At the r2SCAN level, MgGe2 (R-3m) shows an entropy at 298.15 K of 104.46 J/(mol K). According to PBEsol, NiAs-type BaO (P6_3/mmc, hexagonal) (starting from the P63/mmc structure) has an entropy at 298.15 K of 67.84 J/(mol K). When BaO (Fm-3m) is measured, the standard entropy is 72.09 J/(mol K) (298.15 K). According to r2SCAN, intermetallic AuCu (R-3m, rhombohedral) has an entropy at 298.15 K of 87.80 J/(mol K). Experiment gives AuCu (phase not stated) a standard entropy of 19.1 cal/(mol K) (298.15 K). At the PBEsol level, B1 Mg3 N3 (P4/mmm, tetragonal) shows an entropy at 298.15 K of 108.99 J/(mol K). At the PET-OMAD-S (machine-learned potential) level, Mg1 N1 O1 Sc1 (P4/mmm, tetragonal) shows an entropy at 298.15 K of 61.56 J/(mol K). According to PBEsol, schiavinatoite (BNbO4) has an entropy at 298.15 K of 66.18 J/(mol K). At the r2SCAN level, the barium copper antimonide BaCuSb (P-6m2, hexagonal) shows an entropy at 298.15 K of 132.87 J/(mol K). At the PET-OMAD-S (machine-learned potential) level, the nickel cobalt silicide NiCo3Si4 (R3, rhombohedral) shows an entropy at 298.15 K of 168.80 J/(mol K). At the PBEsol level, intermetallic Ag3Ga (P-6m2, hexagonal) shows an entropy at 298.15 K of 169.48 J/(mol K). At the PBEsol level, 4H-SiC (P = 5 GPa) shows an entropy at 298.15 K of 16.802 J/(mol K). Experiment gives SiC (phase not stated) at ambient pressure a standard entropy of 16.61 J/(mol K) (298.15 K). According to PBEsol, 2H-CuGaO2 (P6_3/mmc, hexagonal) has an entropy at 298.15 K of 84.60 J/(mol K). As measured, CuGaO2 (R-3m) has a standard entropy of 83.3 J/(mol K) (298 K). According to PET-OMAD-S (machine-learned potential), intermetallic Ta2Sn (I4/mmm, tetragonal) has an entropy at 298.15 K of 113.61 J/(mol K). According to PBEsol, the platinum sulfide PtS (P4_2/mmc, tetragonal) has an entropy at 298.15 K of 56.18 J/(mol K). When it is measured, the standard entropy is 55.06 J/(mol K) (298 K). According to PBEsol, the osmium boride OsB (P-6m2, hexagonal) has an entropy at 298.15 K of 36.20 J/(mol K). At the PBEsol level, intermetallic RuGa2 (I4/mmm, tetragonal) shows an entropy at 298.15 K of 92.10 J/(mol K). According to PET-OMAD-S (machine-learned potential), the molybdenum silicide MoSi (P4/nmm, tetragonal) has an entropy at 298.15 K of 46.14 J/(mol K). According to PET-OMAD-S (machine-learned potential), intermetallic CuPd (P-6m2, hexagonal) has an entropy at 298.15 K of 69.32 J/(mol K). According to PET-OMAD-S (machine-learned potential), As1 B4 P2 Sb1 (P-4m2, tetragonal) has an entropy at 298.15 K of 118.40 J/(mol K). At the PBEsol level, the potassium gold telluride KAuTe (P6_3/mmc, hexagonal) shows an entropy at 298.15 K of 149.19 J/(mol K). According to PET-OMAD-S (machine-learned potential), PtAl4 (I4/mmm) has an entropy at 298.15 K of 148.40 J/(mol K). At the r2SCAN level, AgBiF4 (P4/mmm) shows an entropy at 298.15 K of 197.58 J/(mol K). According to PBEsol, B3As2Sb (P3m1) has an entropy at 298.15 K of 106.38 J/(mol K). According to PET-OMAD-S (machine-learned potential), delta′-NbN (P63/mmc) (at 10 GPa) has an entropy at 298.15 K of 30.38 J/(mol K). In the lab, NbN (phase not stated) at ambient pressure shows a standard entropy of 8.25 cal/(mol K) (298 K). At the LDA level, the strontium selenide SrSe (P6_3/mmc, hexagonal) shows an entropy at 298.15 K of 81.28 J/(mol K).